We ran PBEsol on RuFe2Te6 (P-31m) and found that its conventional cell volume is 191.1 Å³, its number of atoms in the cell is 9 and its volume per atom is 21.23 Å³. When Ba3KSiS3 (I-43m) is calculated with r2SCAN, the unit cell volume (Z = 8) is 2116 Å³ and the volume per atom is 33.06 Å³. We ran r2SCAN on ordered Si0.5Sn0.5 (P63mc) and found that its cell volume V (4 atoms) is 108.7 Å³ and its volume per atom is 27.18 Å³. We ran r²SCAN+rVV10 on Sc4TiCo5 (P4/mmm) and found that its cell volume V (Z = 1) is 148.4 Å³. We ran r2SCAN on Sc7Na3S12 (C2/m) and found that its cell volume V (44 atoms) is 915.6 Å³ and its volume per atom is 20.81 Å³. We ran r2SCAN on PtZrGe (Pnma) and found that its unit cell volume is 205.6 Å³, its number of atoms in the cell is 12 and its volume per atom is 17.13 Å³. We ran PET-OMat-S (machine-learned potential) on YTaO4 (P-4m2) and found that its unit cell volume (Z = 1) is 69.98 Å³. We ran PET-OMat-S (machine-learned potential) on Fe5Co6Pt (Pmmm) and found that its unit cell volume (12 atoms) is 141.5 Å³. When CuPt7 (Fm-3m) is calculated with PBEsol, the unit cell volume is 467.8 Å³ and the number of atoms in the cell is 32. When nickel monoiodide (NiI) (Fm-3m) is calculated with PBE, the cell volume V (8 atoms) is 164.2 Å³ and the volume per atom is 20.52 Å³. We ran PBEsol on stannite-type CZGS and found that its unit-cell volume (Z = 2) is 292.9 Å³. When Cu3Ag3Al2 (P-62m) is calculated with EAM (force field), the unit cell volume is 124.8 Å³ and the number of formula units Z is 1. We ran PET-OMAD-S (machine-learned potential) on rock-salt InN (Fm-3m) and found that its cell volume V (8 atoms) is 100.6 Å³. When InLi2RbCl6 (R-3) is calculated with r2SCAN, the volume of the conventional unit cell (hexagonal axes, Z = 3) is 840.4 Å³ and the volume per atom is 28.01 Å³. When Pd4Co2Fe (R-3m) is calculated with EAM (force field), the unit cell volume (hexagonal axes) is 282.8 Å³ and the number of formula units Z is 3. When Co2KF6 (F-43m) is calculated with HSE06, the volume of the conventional unit cell (Z = 4) is 499.3 Å³ and the volume per atom is 13.87 Å³.